DFT results

CdP2 in Pna21, #33 was studied in r²SCAN, where its maximum first-shell bond length around cadmium equals 2.616 Å.